{"compound": "cubic CdS(110)/trigonal SiO2(01-11) interface", "method": "r2SCAN+rVV10", "work of separation [J m⁻²]": 0.376, "d_min (film–substrate) [Å]": 2.11, "interface dipole (ID) [eV]": 0.0357}
{"compound": "cubic ScSe(100)/cubic Cu(110) interface, fit 3", "method": "r2SCAN+rVV10", "work of separation [J m⁻²]": 1.58, "d_min (film–substrate) [Å]": 2.54, "work function of ScSe minus that of Cu [eV]": -1.51}
{"compound": "trigonal SnS2(0001)/tetragonal PtS(110) interface", "method": "r2SCAN+rVV10", "work of separation [J m⁻²]": 0.438, "d_min (film–substrate) [Å]": 2.34, "interface dipole (ID) [eV]": -0.802}
{"compound": "tetragonal Zr5Te4(110)/cubic NaBr(100) interface", "method": "r2SCAN+rVV10", "remark": "this method failed a lab check: work of separation", "work of separation [J m⁻²]": 0.325}
{"compound": "cubic CaF2(111)/cubic RbBr(100) interface", "method": "r2SCAN+rVV10", "work of separation [J m⁻²]": 0.243, "d_min (film–substrate) [Å]": 2.91, "interface dipole (ID) [eV]": 0.572}
{"compound": "cubic FeRh(100)/cubic MgO(100) interface", "method": "r2SCAN+rVV10", "remark": "this method failed a lab check: work of separation", "work of separation [J m⁻²]": 2.04}
{"compound": "rhombohedral Ti8C5(0001)/orthorhombic SrSn(001) interface, fit 2", "method": "r2SCAN+rVV10", "work of separation [J m⁻²]": 2.00, "d_min (film–substrate) [Å]": 2.20, "work function of Ti8C5 minus that of SrSn [eV]": 1.81}
{"compound": "Im-3m W(110) on P6/mmm TiB2(10-12)", "method": "r2SCAN+rVV10", "work of separation [J m⁻²]": 4.52, "d_min (film–substrate) [Å]": 2.12, "work function of W minus that of TiB2 [eV]": -0.201}
{"compound": "cubic CdS(110)/hexagonal AgAlO2(10-10) interface", "method": "r2SCAN+rVV10", "work of separation [J m⁻²]": 0.633, "d_min (film–substrate) [Å]": 2.27, "interface dipole (ID) [eV]": 0.299}
{"compound": "CuPd(110) on NbB(111) (CrB structure)", "method": "r2SCAN+rVV10", "work of separation [J m⁻²]": 3.97, "work of adhesion (capped at twice the metal surface energy) [J m⁻²]": 3.90, "Young–Dupré contact angle [°]": 0, "equilibrium interfacial distance d0 [Å]": 1.80}
{"compound": "tetragonal AlInP2(112) [zincblende (110)]/tetragonal InGaP2(100) [zincblende (110)] interface, fit 4", "method": "r2SCAN+rVV10", "work of separation [J m⁻²]": 1.94, "closest approach of atoms across the junction [Å]": 2.37, "interfacial dipole step Δ_dip [eV]": -0.22}
{"compound": "tetragonal AlGaAs2(112) [zincblende (110)]/cubic SnTe(110) interface", "method": "r2SCAN+rVV10", "work of separation [J m⁻²]": 0.48, "d_min (film–substrate) [Å]": 2.65, "interface dipole (ID) [eV]": 0.40}
{"compound": "cubic ZrCoBi(110)/cubic Sr3BiN(110) interface", "method": "r2SCAN+rVV10", "work of separation [J m⁻²]": 1.17, "d_min (film–substrate) [Å]": 1.95, "interface dipole (ID) [eV]": 2.14}
{"compound": "Fm-3m Ag(111) on F-43m CuCl(110)", "method": "r2SCAN+rVV10", "remark": "this method failed a lab check: work of separation", "work of separation [J m⁻²]": 0.931}
{"compound": "I4/mmm Tb2O2Te(101) on P3121 BaZnO2(10-10)", "method": "r2SCAN+rVV10", "work of separation [J m⁻²]": 1.68, "d_min (film–substrate) [Å]": 2.32, "interface dipole (ID) [eV]": -0.358}
{"compound": "tetragonal Hf2Si(101)/orthorhombic MgGeN2(100) interface", "method": "r2SCAN+rVV10", "remark": "this method failed a lab check: work of separation", "work of separation [J m⁻²]": 2.60}
{"compound": "cubic YPt3(110)/hexagonal SrIn2P2(10-10) interface", "method": "r2SCAN+rVV10", "remark": "this method failed a lab check: work of separation", "work of separation [J m⁻²]": 2.62}
{"compound": "cubic FeRh(110)/cubic ScF3(110) interface", "method": "r2SCAN+rVV10", "remark": "this method failed a lab check: work of separation", "work of separation [J m⁻²]": 0.78}
{"compound": "hexagonal V2AlC(0001)/cubic Co2FeGa(111) interface", "method": "r2SCAN+rVV10", "work of separation [J m⁻²]": 4.59, "d_min (film–substrate) [Å]": 2.34, "work function of V2AlC minus that of Co2FeGa [eV]": -0.02}
{"compound": "I4/mcm Zr2Si(101) on I4/mmm Y2BiO2(103)", "method": "r2SCAN+rVV10", "work of separation [J m⁻²]": 1.88, "d_min (film–substrate) [Å]": 1.90, "work function of Zr2Si minus that of Y2BiO2 [eV]": -0.378}
{"compound": "cubic ZnGa2O4(111)/6H SiC(0001)B interface", "method": "r2SCAN+rVV10", "work of separation [J m⁻²]": 3.32, "d_min (film–substrate) [Å]": 1.68, "interface dipole (ID) [eV]": -2.93}
{"compound": "hexagonal HfB2(0001)/cubic LaRu2(110) interface, fit 4", "method": "r2SCAN+rVV10", "work of separation [J m⁻²]": 6.01, "d_min (film–substrate) [Å]": 2.12, "work function of HfB2 minus that of LaRu2 [eV]": 2.61}
{"compound": "Pd(001) on SiO2(0001) (quartz structure)", "method": "r2SCAN+rVV10", "remark": "this method failed a lab check: a work of adhesion's change between two substrates", "work of separation [J m⁻²]": 0.41, "work of adhesion (capped at twice the metal surface energy) [J m⁻²]": 0.41, "Young–Dupré contact angle [°]": 143}
{"compound": "hexagonal V2AlC(0001)/hexagonal Ru(10-11) interface", "method": "r2SCAN+rVV10", "work of separation [J m⁻²]": 6.30, "d_min (film–substrate) [Å]": 2.34, "work function of V2AlC minus that of Ru [eV]": -0.22}